When FeMgLiO<sub>3</sub> (Imm2) is calculated with r2SCAN-L, the magnetic moment is 0.00 μB/formula unit.